According to DFT-PBEsol, Mg2ZnCd3O6 (No. 8) has a cell volume of 333.4 Å³ and a number of atoms in the cell of 24. According to PET-OMat-S (machine-learned potential), CaIn2 (No. 194) has a cell volume (Z = 2) of 166.9 Å³. At the DFT-PBEsol level, Ag2CuAsS4 (Aem2) shows a cell volume of 654.7 Å³, a number of formula units Z of 4 and a volume per atom of 20.46 Å³. At the MACE-MPA-0 (machine-learned potential) level, CoNiSi2 (No. 26) shows a cell volume (Z = 2) of 94.88 Å³. According to PET-OMat-S (machine-learned potential), In5SnSb3Te (No. 1) has a cell volume of 371.8 Å³, a number of formula units Z of 1 and a volume per atom of 37.18 Å³. At the r²SCAN+U level, La6Co5TeO18 (P21/c) shows a cell volume (Z = 2) of 732.0 Å³ and a volume per atom of 12.20 Å³. According to PET-MAD-S 1.6 (machine-learned potential), ZnCd3Ge2Pb2As8 (No. 5) has a cell volume of 855.4 Å³, a number of formula units Z of 2 and a volume per atom of 26.73 Å³. According to DFT-r2SCAN, Cu2SiSe3 (No. 36) has a cell volume (24 atoms) of 495.8 Å³. According to DFT-PBEsol, In4PAs3 (P-4m2) has a cell volume of 218.7 Å³ and a number of formula units Z of 1. According to PBE+D3(BJ), SnPtS2Se2 (No. 10) has a cell volume of 129.6 Å³ and a number of formula units Z of 1. At the DFT-r2SCAN level, gamma-copper monobromide (No. 216) shows a cell volume (Z = 4) of 180.4 Å³. At the DFT-r2SCAN level, AgPN2 (I-4m2) shows a cell volume (8 atoms) of 93.44 Å³. According to r²SCAN+SOC, YAuLi (No. 8) has a cell volume (Z = 4) of 244.6 Å³ and a volume per atom of 20.38 Å³. At the MACE-MPA-0 (machine-learned potential) level, HfO (hafnium(II) oxide) (No. 225) shows a cell volume of 92.57 Å³ and a number of formula units Z of 4. At the r²SCAN+rVV10 level, LiNbO3-type magnesium metastannate shows a cell volume (hexagonal axes) of 331.2 Å³, a number of formula units Z of 6 and a volume per atom of 11.04 Å³. According to SevenNet-0 (machine-learned potential), K2Ge2Si2O7 (P-3m1) has a cell volume of 202.7 Å³ and a number of atoms in the cell of 13.